compound, symmetry, system, theory, Curie temperature by linear response [K]
KLaRu2O6, Imm2, transition: Curie, "r2SCAN linear response, Monte Carlo", 524